Simulation summary

crystal; space group; case; method; remark; result
Ba3FeRhO6; R-3c; -; r2SCAN+U; -; bulk modulus 117 GPa
Bi2AuPd3Sb6; R-3; -; DFT-r2SCAN; -; "Bader volume averaged over Pd sites 20.2 Å3; Bader volume averaged over Au sites 24.1 Å3; Bader volume averaged over Bi sites 26.6 Å3; Bader volume averaged over Sb sites 25.7 Å3"
AgScCr2O8·2H2O; P-1; -; DFT-r2SCAN; -; "shear modulus of elasticity 19.8 GPa; elastic modulus (E) 52.7 GPa; transverse contraction ratio 0.33; density 3.49 g/cm3; bulk modulus B 46.5 GPa; universal elastic anisotropy index 2.1"
GaCdNO(110); Pca21; 8.9 Å slab; DFT-r2SCAN; -; surface energy σ 1.6 J/m^2
ZnSnTe2; P3m1; -; rVV10; without LO-TO splitting; highest phonon wavenumber at q = 0 (without LO–TO splitting) 193 cm-1
Sn4Pt4La3; Immm; -; DFT-r2SCAN; -; maximum ρλ over the transport axes 37.9 ×10⁻¹⁶ Ω m²
BiFe2InO6; R3; -; r2SCAN+U; -; "m_h* (ab plane) 2.7 m0; m_h* along c 1.5 m0"
NbSe2; P63/mmc; Cu substituting for Nb (site 2 of 2), 1 in 12; rVV10; -; energy of substitution 3.5 eV
CuIrNiBa; R3m; -; DFT-r2SCAN; -; ΔE_f -0.1 eV/atom
RhLiRbCsBr6; P3m1; ε_biax = +1.5% in the (11-20) plane; DFT-r2SCAN; -; "lowest zone-center optical phonon frequency (negative if imaginary) 34.50 cm-1; average ε_∞ 3.355; mean long-wavelength refractive index 1.832"
LaMgCu2Si2; P-3m1; -; DFT-r2SCAN; metallic, and in good metals electrons carry most of the heat; "K/G 1.51; longitudinal sound velocity 5.75 km s⁻¹; shear wave velocity 3.41 km s⁻¹; average sound velocity 3.78 km s⁻¹; Debye temperature (Θ_D) 431 K; κ_L,min 1.0 W m-1 K-1"
hemimorphite (Zn4Si2O7(OH)2·H2O); -; mobile electrons; HSE06+SOC; -; "maximum power factor divided by relaxation time at 300 K 2.7 ×10¹⁰ W/(m K² s); maximum power factor divided by relaxation time at 600 K 7.7 ×10¹⁰ W/(m K² s); maximum power factor divided by relaxation time at 900 K 14 ×10¹⁰ W/(m K² s)"